Computed values

SG4 run on AgRhS2 (P-3m1) finished: lowest zone-centre optic mode frequency (negative when imaginary) = 38.12 cm-1
r²SCAN run on tetragonal Mo2RuIr5Al4 (I4/mmm), -0.8% uniaxial strain along [100] finished: lowest zone-centre optic mode frequency (negative when imaginary) = 100.8 cm-1
r²SCAN run on rhombohedral Sr2BN2Br (R-3m) finished: lowest zone-centre optic mode frequency (negative when imaginary) = 53.23 cm-1, lattice thermal conductivity in the c direction at 300 K = 3.108 W/(m K)
optB88-vdW run on Hf2ZrRh (P4/mmm) finished: lowest zone-centre optic mode frequency (negative when imaginary) = 81.55 cm-1